Calculated properties

| Crystal | Space group | Theory | Result |
|---|---|---|---|
| MgTeO4 | P2/c | r2SCAN+rVV10 | volume of the conventional unit cell (12 atoms) 130.8 Å³ |
| MgZnO2 | #156 | PET-OMAD-S (machine-learned potential) | volume of the conventional unit cell (4 atoms) 47.44 Å³ |
| Sr2NbTiO6 | #123 | DFT (PBE) | volume of the conventional unit cell 128.6 Å³; number of formula units Z 1 |
| SrAg2 | #227 | DFT (PBE) | volume of the conventional unit cell (24 atoms) 601.0 Å³; volume per atom 25.04 Å³ |
| SrLa2Sc2O7 | #139 | hybrid DFT (HSE06) | volume of the conventional unit cell (24 atoms) 339.6 Å³; volume per atom 14.15 Å³ |
| Cu7Sn | Fm-3m | rSCAN | volume of the conventional unit cell 408.7 Å³; number of atoms in the cell 32; volume per atom 12.77 Å³ |
| Ga6P3As2Sb | #1 | DFT (r2SCAN) | volume of the conventional unit cell (Z = 1) 268.2 Å³ |
| PtAu3 | #12 | MACE-MPA-0 (machine-learned potential) | volume of the conventional unit cell 138.7 Å³; number of atoms in the cell 8 |
| RbLiSb2O6 | R-3 | r2SCAN+rVV10 | volume of the conventional unit cell (hexagonal axes) 2606 Å³; number of atoms in the cell 180; volume per atom 14.48 Å³ |
| Y2SiGe2 | #12 | DFT (PBEsol) | volume of the conventional unit cell 202.7 Å³; number of atoms in the cell 10 |
| Pb3Nb2SnO9 | P-3m1 | MACE-MPA-0 (machine-learned potential) | volume of the conventional unit cell (Z = 1) 212.8 Å³ |
| HfNiP | #194 | DFT-LDA | volume of the conventional unit cell 82.78 Å³; number of formula units Z 2 |
| ScCsTe2O8 | #164 | hybrid DFT (HSE06) | volume of the conventional unit cell (12 atoms) 254.8 Å³ |
| NbMoW2 | P4/mmm | DFT (r2SCAN) | volume of the conventional unit cell 65.02 Å³; number of formula units Z 1; volume per atom 16.26 Å³ |
| SnSi5C3Ge3 | #156 | PET-MAD-S 1.6 (machine-learned potential) | volume of the conventional unit cell 195.7 Å³; number of formula units Z 1; volume per atom 16.31 Å³ |
| NaMgMnCl6 | C2/c | r2SCAN+U | volume of the conventional unit cell 850.3 Å³; number of formula units Z 4 |
| Ba2CaWO6 | C2/m | hybrid DFT (HSE06) | volume of the conventional unit cell 296.7 Å³; number of formula units Z 2 |
| Pd3Ge | #140 | hybrid DFT (HSE06) | volume of the conventional unit cell (16 atoms) 237.1 Å³ |
| RaGaO6I | P312 | r2SCAN+D4 | volume of the conventional unit cell 138.1 Å³; number of atoms in the cell 9; volume per atom 15.34 Å³ |
| HfZrN2 | #38 | PET-OMat-S (machine-learned potential) | volume of the conventional unit cell 95.50 Å³; number of formula units Z 2 |
| Sr2B2O5 | #2 | DFT (r2SCAN) | volume of the conventional unit cell (Z = 2) 252.5 Å³ |
| ZnSiN2 | #160 | PET-OMAD-S (machine-learned potential) | volume of the conventional unit cell (hexagonal axes, 12 atoms) 125.6 Å³ |
| Ag3Au3O4 | #166 | MACE-MPA-0 (machine-learned potential) | volume of the conventional unit cell (hexagonal axes) 524.2 Å³; number of formula units Z 3 |
| HgBiO2 | #12 | PBE+D3(BJ) | volume of the conventional unit cell 310.0 Å³; number of formula units Z 4 |
| Li3LaP2 | #164 | DFT (r2SCAN) | volume of the conventional unit cell (6 atoms) 107.3 Å³ |
| CaF2-type NiSi2 | - | DFT (PBE) | volume of the conventional unit cell 161.3 Å³; number of formula units Z 4; volume per atom 13.44 Å³ |
| InGa2NAs2 | #44 | DFT (PBEsol) | volume of the conventional unit cell 238.6 Å³; number of atoms in the cell 12 |
| BaMgSnS4 | #82 | DFT (PBE) | volume of the conventional unit cell (14 atoms) 402.6 Å³; volume per atom 28.76 Å³ |
| WNbMo2 | #44 | RPBE | volume of the conventional unit cell (8 atoms) 133.3 Å³ |
| MgCdZn4S6 | Cm | MACE-MPA-0 (machine-learned potential) | volume of the conventional unit cell 518.4 Å³; number of formula units Z 2 |
| MgHgSe10 | #12 | SevenNet-l3i5 (machine-learned potential) | volume of the conventional unit cell (24 atoms) 663.0 Å³ |
| Gd2MnCl | P63/mmc | DFT (PBE) | volume of the conventional unit cell (16 atoms) 438.9 Å³ |